Al2 B4 Mn3 V1 [Cm]
functional: MACE-MPA-0 (machine-learned potential)
unit-cell volume: 186.8 Å³
number of formula units Z: 2

Hg2STe [R3m]
functional: Stillinger-Weber (force field)
unit cell volume (hexagonal axes): 348.1 Å³
number of formula units Z: 3